{"compound": "orthorhombic GaAu₃", "space_group": "Imm2, orthorhombic", "method": "r2SCAN", "ε_2^inter(0.5 eV)": 55, "ε_2^inter(0.75 eV)": 56, "ε_2^inter(1 eV)": 37, "ε_2^inter(1.25 eV)": 30, "ε_2^inter(1.5 eV)": 22, "ε_2^inter(2 eV)": 11}
{"compound": "monoclinic Cu₃Pd₄Zr₂", "space_group": "C2/m, monoclinic", "method": "r2SCAN", "ε_2^inter(0.5 eV)": 57, "ε_2^inter(0.75 eV)": 32, "ε_2^inter(1 eV)": 21, "ε_2^inter(1.25 eV)": 22, "ε_2^inter(1.5 eV)": 23, "ε_2^inter(2 eV)": 20}
{"compound": "orthorhombic PtY₃O", "space_group": "Cmcm, orthorhombic", "method": "r2SCAN", "ε_2^inter(0.5 eV)": 47, "ε_2^inter(0.75 eV)": 28, "ε_2^inter(1 eV)": 22, "ε_2^inter(1.25 eV)": 23, "ε_2^inter(1.5 eV)": 19, "ε_2^inter(2 eV)": 12}
{"compound": "tetragonal AlFe₂Si", "space_group": "P4/mmm, tetragonal", "method": "r2SCAN", "ε_2^inter(0.5 eV)": 16, "ε_2^inter(0.75 eV)": 6.8, "ε_2^inter(1 eV)": 4.7, "ε_2^inter(1.25 eV)": 6.6, "ε_2^inter(1.5 eV)": 9.6, "ε_2^inter(2 eV)": 18}
{"compound": "rhombohedral InScO", "space_group": "R3̄m, rhombohedral", "method": "r2SCAN", "ε_2^inter(0.5 eV)": 43, "ε_2^inter(0.75 eV)": 28, "ε_2^inter(1 eV)": 13, "ε_2^inter(1.25 eV)": 12, "ε_2^inter(1.5 eV)": 31, "ε_2^inter(2 eV)": 15}
{"compound": "orthorhombic Y₅AsSe₄", "space_group": "Immm, orthorhombic", "method": "r2SCAN", "ε_2^inter(3 eV)": 2.4, "ε_2^inter(5 eV)": 6.7}
{"compound": "rhombohedral Al₃MoZr₂", "space_group": "R3̄m, rhombohedral", "method": "r2SCAN", "ε_2^inter(3 eV)": 15, "ε_2^inter(5 eV)": 9.0}
{"compound": "monoclinic AlMg₂Si", "space_group": "P2₁/m, monoclinic", "method": "r2SCAN", "ε_2^inter(0.5 eV)": 34, "ε_2^inter(0.75 eV)": 29, "ε_2^inter(1 eV)": 31, "ε_2^inter(1.25 eV)": 33, "ε_2^inter(1.5 eV)": 34, "ε_2^inter(2 eV)": 39}
{"compound": "tetragonal Ga₃Au₄Sr₂Si", "space_group": "P4̄m2, tetragonal", "method": "r2SCAN", "ε_2^inter(3 eV)": 5.6, "ε_2^inter(5 eV)": 6.0}
{"compound": "monoclinic PtCa₂Ge₂", "space_group": "C2/m, monoclinic", "method": "r2SCAN", "ε_2^inter(3 eV)": 14, "ε_2^inter(5 eV)": 6.6}
{"compound": "hexagonal SnCu₂La₂Si", "space_group": "P6̄m2, hexagonal", "method": "r2SCAN", "ε_2^inter(3 eV)": 12, "ε_2^inter(5 eV)": 8.4}
{"compound": "orthorhombic GaIn₆Mg₅", "space_group": "Immm, orthorhombic", "method": "r2SCAN", "ε_2^inter(3 eV)": 6.1, "ε_2^inter(5 eV)": 1.2}
{"compound": "hexagonal In₆PdGe₂", "space_group": "P6̄2m, hexagonal", "method": "r2SCAN", "ε_2^inter(0.5 eV)": 108, "ε_2^inter(0.75 eV)": 118, "ε_2^inter(1 eV)": 86, "ε_2^inter(1.25 eV)": 63, "ε_2^inter(1.5 eV)": 49, "ε_2^inter(2 eV)": 28}
{"compound": "rhombohedral La₂CSe", "space_group": "R3̄m, rhombohedral", "method": "r2SCAN", "ε_2^inter(3 eV)": 4.8, "ε_2^inter(5 eV)": 7.7}
{"compound": "La6RuZn2", "space_group": "Amm2", "method": "r2SCAN", "ε_2^inter(0.5 eV)": 104, "ε_2^inter(0.75 eV)": 80, "ε_2^inter(1 eV)": 57, "ε_2^inter(1.25 eV)": 41, "ε_2^inter(1.5 eV)": 33, "ε_2^inter(2 eV)": 20}
{"compound": "orthorhombic Cu₂PtSr", "space_group": "Pmmn, orthorhombic", "method": "r2SCAN", "ε_2^inter(0.5 eV)": 47, "ε_2^inter(0.75 eV)": 37, "ε_2^inter(1 eV)": 33, "ε_2^inter(1.25 eV)": 18, "ε_2^inter(1.5 eV)": 17, "ε_2^inter(2 eV)": 13}
{"compound": "tetragonal NdS₂", "space_group": "P4/nmm, tetragonal", "method": "r2SCAN", "ε_2^inter(3 eV)": 1.6, "ε_2^inter(5 eV)": 9.8}
{"compound": "cubic Laves phase Zn₂Zr", "method": "r2SCAN", "ε_2^inter(3 eV)": 12, "ε_2^inter(5 eV)": 9.3}
{"compound": "Ni6RuPt", "space_group": "P4/mmm", "method": "r2SCAN", "ε_2^inter(0.5 eV)": 66, "ε_2^inter(0.75 eV)": 52, "ε_2^inter(1 eV)": 47, "ε_2^inter(1.25 eV)": 43, "ε_2^inter(1.5 eV)": 36, "ε_2^inter(2 eV)": 30}
{"compound": "SmRu3B2", "space_group": "P6/mmm", "method": "r2SCAN", "ε_2^inter(3 eV)": 16, "ε_2^inter(5 eV)": 7.1}
{"compound": "orthorhombic CuPd₂Ca₂", "space_group": "Fdd2, orthorhombic", "method": "r2SCAN", "ε_2^inter(0.5 eV)": 68, "ε_2^inter(0.75 eV)": 45, "ε_2^inter(1 eV)": 30, "ε_2^inter(1.25 eV)": 23, "ε_2^inter(1.5 eV)": 15, "ε_2^inter(2 eV)": 11}
{"compound": "YThAl6", "space_group": "P-6m2", "method": "r2SCAN", "ε_2^inter(3 eV)": 15, "ε_2^inter(5 eV)": 8.7}
{"compound": "orthorhombic Pt₄Sc₃Si₄", "space_group": "Immm, orthorhombic", "method": "r2SCAN", "ε_2^inter(0.5 eV)": 18, "ε_2^inter(0.75 eV)": 14, "ε_2^inter(1 eV)": 9.1, "ε_2^inter(1.25 eV)": 11, "ε_2^inter(1.5 eV)": 17, "ε_2^inter(2 eV)": 21}
{"compound": "hexagonal Rh₆CaGe₄", "space_group": "P6̄m2, hexagonal", "method": "r2SCAN", "ε_2^inter(0.5 eV)": 41, "ε_2^inter(0.75 eV)": 41, "ε_2^inter(1 eV)": 40, "ε_2^inter(1.25 eV)": 31, "ε_2^inter(1.5 eV)": 25, "ε_2^inter(2 eV)": 22}